Simulation summary

Within r2SCAN+rVV10, the (01-11) surface of SrGaSiH (P3m1) (remark: may be polar) is found to have a surface energy σ of 1.2 J/m2.

Within DFT (LDA), the (100) surface of CsAg3S2 (C2/m) (21.9 Å film) (remark: doubtful: it includes the strain energy of another functional's geometry) is found to have a surface energy σ of 0.7 J/m2.

Within r2SCAN+rVV10, D03 LaMg3(110) surface is found to have a surface energy σ of 1.0 J/m2.

LiGaSi2N4(110) surface (I-42m) was studied in DFT (r2SCAN), where its surface energy σ equals 2.0 J/m2.

Within DFT (r2SCAN), FeNiSi2(010) surface (P2_1) (ISPIN = 1) is found to have a surface energy σ of 2.0 J/m2.

Within r2SCAN+rVV10, the (10-11) surface of Y2ThTe3 (P-6m2) is found to have a surface energy σ of 1.0 J/m2.

Ho2Zr2O7(211) surface (Fd-3m) was studied in DFT (r2SCAN), where its surface energy σ equals 1.6 J/m2.

Sr2Ir2Al(20-1) surface (C2/c) was studied in DFT (PBE), where its surface energy σ equals 0.9 J/m2.

WCrSi4(110) surface (C2/m) (11.6 Å thick film) was studied in DFT (PBEsol) (remark: doubtful), where its surface energy σ equals 2.5 J/m2.

Within PET-OMAD-S (machine-learned potential), pyrite-type palladium diselenide(001) surface (12.4 Å thick film) is found to have a surface energy σ of 0.3 J/m2.

ScNiSi2(001) surface (Cmcm) (ISPIN = 1) was studied in DFT (r2SCAN), where its surface energy σ equals 1.6 J/m2.

CoAg(11-20) surface (R-3m) (6.8 Å thick film) was studied in WC (remark: doubtful: it includes the strain energy of another functional's geometry), where its surface energy σ equals 1.6 J/m2.

Y2H3Se(001) surface (P4/nmm) was studied in r2SCAN+rVV10, where its surface energy σ equals 0.4 J/m2.

Experiment gives the (001) surface of MgO (Fm-3m) a surface energy of 1.15 J/m² (single crystal, (001) face, 298 K, in air, cleavage). The (001) surface plane of magnesium oxide (MgO) (Fm-3m) (10.5 Å thick film) was studied in DFT (LDA), where its surface energy σ equals 1.3 J/m2.

Within DFT (PBE), Ni5S8(01-12) surface (R-3m) (ISPIN = 1) is found to have a surface energy σ of 0.2 J/m2.

Within DFT (PBE), CaNi2P2(100) surface (I4/mmm) (3.9 Å thick film) (remark: doubtful: it includes the strain energy of another functional's geometry) is found to have a surface energy σ of 1.1 J/m2.